DFT results

Compound	Space group	Theory	Result
HfMnO₄	P2₁/c, monoclinic	r2SCAN meta-GGA	total spin moment 0.00 μB per formula unit
Tl₂Sc₆N₃S₂	P3̄m1, trigonal	r2SCAN meta-GGA	magnetic moment 0.00 μB per formula unit